{"compound": "Ba2Cu2Ga", "space_group": "No. 71", "method": "DFT-r2SCAN", "absorption of a small sphere in water (400 to 700 nm) [μm²/μm³]": 24, "absorption of a small sphere in water (700 to 1350 nm) [μm²/μm³]": 6.0}
{"compound": "Ti4AuC2P", "space_group": "No. 187", "method": "DFT-r2SCAN", "absorption of a small sphere in water (400 to 700 nm) [μm²/μm³]": 14, "absorption of a small sphere in water (700 to 1350 nm) [μm²/μm³]": 6.1}
{"compound": "NiCu", "space_group": "No. 166", "method": "DFT-r2SCAN", "absorption of a small sphere in water (400 to 700 nm) [μm²/μm³]": 17, "absorption of a small sphere in water (700 to 1350 nm) [μm²/μm³]": 3.3}
{"compound": "Sc3Pt4Ga4", "space_group": "Immm", "method": "DFT-r2SCAN", "absorption of a small sphere in water (400 to 700 nm) [μm²/μm³]": 17, "absorption of a small sphere in water (700 to 1350 nm) [μm²/μm³]": 5.3}
{"compound": "Ag2GaS3", "space_group": "No. 44", "method": "DFT-r2SCAN", "absorption of a small sphere in water (400 to 700 nm) [μm²/μm³]": 4.0, "absorption of a small sphere in water (700 to 1350 nm) [μm²/μm³]": 21}
{"compound": "LaCuAgSi2", "space_group": "No. 119", "method": "DFT-r2SCAN", "absorption of a small sphere in water (400 to 700 nm) [μm²/μm³]": 14, "absorption of a small sphere in water (700 to 1350 nm) [μm²/μm³]": 7.2}
{"compound": "La2Cu2Ag", "space_group": "No. 65", "method": "DFT-r2SCAN", "absorption of a small sphere in water (400 to 700 nm) [μm²/μm³]": 28, "absorption of a small sphere in water (700 to 1350 nm) [μm²/μm³]": 4.0}
{"compound": "MgCu4Ge", "space_group": "No. 216", "method": "DFT-r2SCAN", "absorption of a small sphere in water (400 to 700 nm) [μm²/μm³]": 14, "absorption of a small sphere in water (700 to 1350 nm) [μm²/μm³]": 1.7}
{"compound": "Y3Rh8Sn", "space_group": "No. 160", "method": "DFT-r2SCAN", "absorption of a small sphere in water (400 to 700 nm) [μm²/μm³]": 14, "absorption of a small sphere in water (700 to 1350 nm) [μm²/μm³]": 3.0}
{"compound": "La4CoPt", "space_group": "C2/c", "method": "DFT-r2SCAN", "absorption of a small sphere in water (400 to 700 nm) [μm²/μm³]": 17, "absorption of a small sphere in water (700 to 1350 nm) [μm²/μm³]": 6.6}
{"compound": "MgZr4SnC2", "space_group": "No. 187", "method": "DFT-r2SCAN", "absorption of a small sphere in water (400 to 700 nm) [μm²/μm³]": 18, "absorption of a small sphere in water (700 to 1350 nm) [μm²/μm³]": 6.2}
{"compound": "BaSrAuZn", "space_group": "No. 38", "method": "DFT-r2SCAN", "absorption of a small sphere in water (400 to 700 nm) [μm²/μm³]": 39, "absorption of a small sphere in water (700 to 1350 nm) [μm²/μm³]": 6.3}
{"compound": "Ru5Pt", "space_group": "No. 38", "method": "DFT-r2SCAN", "absorption of a small sphere in water (400 to 700 nm) [μm²/μm³]": 5.9, "absorption of a small sphere in water (700 to 1350 nm) [μm²/μm³]": 2.3}
{"compound": "Cu3Ag", "space_group": "C2/m", "method": "DFT-r2SCAN", "absorption of a small sphere in water (400 to 700 nm) [μm²/μm³]": 30, "absorption of a small sphere in water (700 to 1350 nm) [μm²/μm³]": 1.1}
{"compound": "Sc3Pd", "space_group": "Immm", "method": "DFT-r2SCAN", "absorption of a small sphere in water (400 to 700 nm) [μm²/μm³]": 24, "absorption of a small sphere in water (700 to 1350 nm) [μm²/μm³]": 6.7}
{"compound": "MgIr4B4", "space_group": "No. 137", "method": "DFT-r2SCAN", "absorption of a small sphere in water (400 to 700 nm) [μm²/μm³]": 11, "absorption of a small sphere in water (700 to 1350 nm) [μm²/μm³]": 6.1}
{"compound": "Ca2LaInO", "space_group": "No. 123", "method": "DFT-r2SCAN", "absorption of a small sphere in water (400 to 700 nm) [μm²/μm³]": 20, "absorption of a small sphere in water (700 to 1350 nm) [μm²/μm³]": 5.5}
{"compound": "CaAg2Zn", "space_group": "No. 63", "method": "DFT-r2SCAN", "absorption of a small sphere in water (400 to 700 nm) [μm²/μm³]": 26, "absorption of a small sphere in water (700 to 1350 nm) [μm²/μm³]": 3.5}
{"compound": "ZnCo4S8", "space_group": "No. 216", "method": "DFT-r2SCAN", "absorption of a small sphere in water (400 to 700 nm) [μm²/μm³]": 16, "absorption of a small sphere in water (700 to 1350 nm) [μm²/μm³]": 6.5}
{"compound": "C18H16IS8", "space_group": "No. 2", "method": "r²SCAN+rVV10", "absorption of a small sphere in water (400 to 700 nm) [μm²/μm³]": 5.4, "absorption of a small sphere in water (700 to 1350 nm) [μm²/μm³]": 0.42}
{"compound": "CaAgAl3", "space_group": "No. 107", "method": "DFT-r2SCAN", "absorption of a small sphere in water (400 to 700 nm) [μm²/μm³]": 12, "absorption of a small sphere in water (700 to 1350 nm) [μm²/μm³]": 6.2}
{"compound": "ZrCuGeP", "space_group": "No. 129", "method": "DFT-r2SCAN", "absorption of a small sphere in water (400 to 700 nm) [μm²/μm³]": 11, "absorption of a small sphere in water (700 to 1350 nm) [μm²/μm³]": 4.6}
{"compound": "VNi4Pt4", "space_group": "I4/mmm", "method": "DFT-r2SCAN", "absorption of a small sphere in water (400 to 700 nm) [μm²/μm³]": 9.3, "absorption of a small sphere in water (700 to 1350 nm) [μm²/μm³]": 2.5}
{"compound": "Ca2Ru2Ga2C", "space_group": "No. 12", "method": "DFT-r2SCAN", "absorption of a small sphere in water (400 to 700 nm) [μm²/μm³]": 18, "absorption of a small sphere in water (700 to 1350 nm) [μm²/μm³]": 6.1}